DFT results

Formula  System  Functional  Remark  Result
Ge→P substitution at the PtGe2(100)/Ge(001) junction interface  sheet concentration of 0.78×10¹⁴ atoms/cm²  r2SCAN  the contact is strongly strained; the reference site may not be converged; an idealized interface; this method failed its lab check  interface segregation energy E_seg with respect to bulk Ge -0.94 eV; energy of segregation to the interface from within PtGe2 -0.24 eV
Sn_Si substitutional impurity at the NiSi2(110)∥Si(110) interface  sheet concentration of 0.8×10¹⁴ atoms/cm²  r2SCAN  an idealized interface; this method failed its lab check  interface segregation energy E_seg with respect to bulk Si -0.18 eV; energy of segregation to the interface from within NiSi2 -0.78 eV; ΔΦ_Bn (doped − undoped) -0.03 eV
B_Si at the TiN(111)/4H-SiC(0001) interface  sheet concentration of 3.05×10¹⁴ atoms/cm²  HSE06  the reference site may not be converged; an idealized interface; the same calculation in r2SCAN failed its lab check on Si and Ge  interface segregation energy relative to bulk 4H-SiC -0.73 eV
Zn substituting for Ga at the Au(001)/GaAs(001) interface  sheet concentration of 1.56×10¹⁴ atoms/cm²  r2SCAN  an idealized interface; this method failed its lab check on Si and Ge  energy of segregation to the interface from within GaAs -0.68 eV; ΔΦ_Bn (doped − undoped) 0.05 eV